First-principles data

| Compound | Space group | Method | Lowest optical phonon at the zone centre (negative if imaginary) [cm⁻¹] |
|---|---|---|---|
| Sn2GeSe6 | R-3 | vdW-DF2 | 48.59 |